Computed values

When Ca2 O5 W1 (P2$_1$/c) is calculated with DFT-r2SCAN, the avg. Bader vol. (Ca) is 11.8 Å³, the avg. Bader vol. (W) is 8.6 Å³ and the avg. Bader vol. (O) is 14.1 Å³.

We ran Boltzmann equation in r2SCAN+U on orthorhombic BiCrO$_3$ and found that its wave-like tunneling fraction of the lattice thermal conductivity at 300 K from the Boltzmann transport equation with r2SCAN+U is 32.59 % and its average frequency-normalised phonon broadening at 300 K from r2SCAN+U Boltzmann transport calculations is 5.98 %.

We ran DFT-r2SCAN on Mo4 Na3 O12 (Im$\bar{3}$) and found that its theoretical density is 4.79 g/cm3, its E$_{hull}$ (compound itself excluded from the hull) is 9 meV/atom, its atomization energy per atom is 5.33 eV per atom and its density of states at the Fermi level is 0.18 per eV per atom.

When As1 Bi1 Sc2 (P6$_3$/mmc) is calculated with DFT-r2SCAN, the theoretical density is 6.53 g/cm3, the E$_{hull}$ (compound itself excluded from the hull) is 17 meV/atom, the atomization energy per atom is 4.51 eV per atom and the density of states at the Fermi level is 0.23 per eV per atom.

We ran r2SCAN shifted to the HSE06 gap on Cr3 Na3 Ni1 S8 (R$\bar{3}$m) and found that its calculated absorption onset relative to the band gap is 0.31 eV, its threshold energy for direct absorption of 10 per micrometer is 1.62 eV, its α$_{dir}$(589 nm) is 17 per μm and its maximum theoretical PV efficiency for a 0.5-micrometer-thick absorber (direct absorption only) is 22.9 %.

We ran DFT-r2SCAN on Mn5 Ni8 Sn3 (R$\bar{3}$m) and found that its Mn 3d projected DOS at the Fermi level (states/eV per Mn atom) is 0.24, its Ni 3d projected DOS at the Fermi level (states/eV per Ni atom) is 0.66, its Sn 5s projected DOS at the Fermi level (states/eV per Sn atom) is 0.052 and its Sn 5p projected DOS at the Fermi level (states/eV per Sn atom) is 0.37.

When Au1 Nb5 Rh6 (Immm) is calculated with DFT-r2SCAN, the resistivity–mean free path product along the worst axis is 24.9 ×10⁻¹⁶ Ω m².

We ran DFT-r2SCAN on ordered Hf$_{0.25}$Ti$_{0.75}$Mn (P4/mmm) and found that its d ln μ/d ln V of the magnetic moment μ is 1.62.

When Sr2Ag5Zn2 (P4/mmm) is calculated with DFT-r2SCAN, the imaginary dielectric function ε$_2$ (interband only) at 3 eV is 2.9 and the imaginary dielectric function ε$_2$ (interband only) at 5 eV is 3.9.

We ran DFT-r2SCAN on Al1 S6 Sc1 Y2 (R3) and found that its enthalpy of formation is -2.0 eV per atom.

We ran DFT-r2SCAN on Al4 Co1 Ni4 Ru2 (P3m1) ([11$\bar{2}$0], [1$\bar{1}$00] shear strain component = +0.75%) and found that its total magnetic moment per atom is 0.3 μB per atom.

When Ba1 K2 O7 Pu2 (I4/mmm) is calculated with DFT-r2SCAN, the enthalpy of formation is -2.8 eV per atom.